r²SCAN gives ZnSc2Se4 (Fd-3m) a Pugh's ratio B/G of 2.30, a longitudinal acoustic velocity of 4.80 km s⁻¹, a S-wave velocity V<sub>S</sub> of 2.52 km s⁻¹, an average sound velocity of 2.82 km s⁻¹, a Debye temperature T<sub>D</sub> of 292 K and a κ<sub>L</sub>,min of 0.66 W m-1 K-1.
r2SCAN+rVV10 gives VTeSe (C2/m) an electronic density of states at the Fermi level N(E<sub>F</sub>) of 0.39 per eV per atom.
HSE gives Ni<sub>2</sub>K<sub>3</sub>AsO<sub>6</sub> (C2/m, No. 12) a theoretical VBM–CBM gap of 4.29 eV.
SOGGA predicts that Hg<sub>2</sub>SSe (R3m, No. 160) (R3m order with 38% unlike pairs) (remark: doubtful: it includes the strain energy of another functional's geometry) has an enthalpy of formation of -0.16 eV/atom.
r²SCAN predicts that Ru<sub>12</sub>W<sub>13</sub>Mg<sub>4</sub> (I-43m, No. 217) (no spin) has a V/N of 15.4 Å³/atom.
HSE predicts that HgAg<sub>2</sub>GeTe<sub>3</sub>S (Cm, No. 8) has a theoretical VBM–CBM gap of 0.75 eV.
PBEsol+DMFT gives Ti<sub>2</sub>SiC (R3m, No. 160) a largest long-lived d-shell local moment in the paramagnetic state of 0.078 μ_B, a largest instantaneous d-shell moment m<sub>inst</sub> of 1.566 μ_B and a quasiparticle mass enhancement of 1.096.
RPBE gives the (20-1) surface plane of Pd<sub>16</sub>B<sub>3</sub> (C2/c, No. 15) a WF of 4.47 eV.